Calculated properties

Within hybrid DFT (HSE06), MoSBr (F-43m) is found to have a calculated minimum vertical gap between the valence and conduction bands of 1.81 eV.
Within hybrid DFT (HSE06), LiZn3SbSe2 (Imm2) is found to have a calculated minimum vertical gap between the valence and conduction bands of 1.38 eV, a density ρ of 5.06 g cm⁻³ and a formation energy with respect to competing phases of 58 meV/atom.